DFT results

crystal  symmetry  functional  remark  result
hexagonal TiMoN2  #187  GGA-PBEsol  -  cell volume 38.63 Å³; number of formula units Z 1; volume per atom 9.659 Å³
trigonal Pd3AuInSn  #156  GGA-PBE  -  cell volume 105.7 Å³; number of formula units Z 1; volume per atom 17.62 Å³
orthorhombic Hf3ZrN4O2  #38  r²SCAN  -  cell volume (20 atoms) 346.3 Å³; volume per atom 17.31 Å³
orthorhombic Mn2Ge  #69  GGA-PBEsol  -  cell volume 304.3 Å³; number of atoms in the cell 24
hexagonal WCu5  #189  EAM (force field)  -  cell volume 74.68 Å³; number of formula units Z 1
1T-NbSe2  P-3m1  DFT-LDA  -  cell volume 60.22 Å³; number of atoms in the cell 3; volume per atom 20.07 Å³
Cd2SnGeAs4  C2  r²SCAN  -  cell volume 429.6 Å³; number of atoms in the cell 16
monoclinic TlAg5Te3  #11  GGA-PBE  -  cell volume (18 atoms) 456.5 Å³; volume per atom 25.36 Å³
rhombohedral Sm2HfMn16  #160  GGA-PBE  -  cell volume (hexagonal axes, 57 atoms) 796.9 Å³
monoclinic MnCo2Ni4  #8  MEAM (force field)  -  cell volume 156.6 Å³; number of formula units Z 2
orthorhombic MgScPt  #63  r²SCAN  -  cell volume 223.6 Å³; number of formula units Z 4
cubic SnTiCl6  #225  optB86b-vdW  -  cell volume 1076 Å³; number of formula units Z 4
trigonal ordered Ge0.75Sn0.25  #156  PET-OMAD-S (machine-learned potential)  -  cell volume 204.5 Å³; number of atoms in the cell 8; volume per atom 25.57 Å³
scheelite LiLuF4  -  GGA-PBE  -  cell volume 286.8 Å³; number of formula units Z 4
tetragonal LaPtPb2  #129  SevenNet-0 (machine-learned potential)  doubtful: it relaxed to a cell whose proportions differ from the given one's by over 8%  cell volume 219.8 Å³; number of atoms in the cell 8
trigonal HfPt2S3Se3  #156  r2SCAN+D3(BJ)  -  cell volume 189.1 Å³; number of formula units Z 1
orthorhombic In4AlP4Sb  #44  GAM  -  cell volume (20 atoms) 539.7 Å³; volume per atom 26.98 Å³
cubic TiMoNiAl  #216  PET-OMat-S (machine-learned potential)  -  cell volume 227.4 Å³; number of formula units Z 4
tetragonal CuNi  #123  GGA-PBEsol  -  cell volume 64.99 Å³; number of atoms in the cell 6
BaSrHf2O6  Fm-3m  GGA-PBE  -  cell volume 578.6 Å³; number of formula units Z 4
tetragonal Tl2BiCuCl6  #107  r2SCAN+rVV10  -  cell volume (Z = 2) 540.8 Å³
cubic Sn(SeO3)2  #205  r²SCAN  -  cell volume (Z = 4) 556.2 Å³; volume per atom 15.45 Å³
Ca3Cu2Ga9  Immm  r²SCAN  -  cell volume 507.4 Å³; number of atoms in the cell 28
cubic NbP  #225  GGA-PBE  -  cell volume (Z = 4) 131.1 Å³
rhombohedral Pd3Tl2SeS  #160  GGA-PBEsol  -  cell volume (hexagonal axes) 415.2 Å³; number of formula units Z 3
trigonal SrCa2CuSi2O8  #164  revTPSS  -  cell volume (14 atoms) 169.9 Å³
orthorhombic HgCl2  #62  HSE06+D3  -  cell volume 351.6 Å³; number of formula units Z 4
NiAs-type CoSb  -  GGA-PBEsol  -  cell volume 64.84 Å³; number of atoms in the cell 4
gahnite (ZnAl2O4)  -  GGA-PBEsol  -  cell volume (56 atoms) 530.3 Å³
Sr2CrWO6  I4/m  r2SCAN+U+rVV10  -  cell volume 251.8 Å³; number of atoms in the cell 20
rhombohedral InGaSeTe  #160  r2SCAN+D3(BJ)  -  cell volume (hexagonal axes, 12 atoms) 359.7 Å³
rhombohedral CdZnS2  #160  Stillinger-Weber (force field)  -  cell volume (hexagonal axes) 265.9 Å³; number of formula units Z 3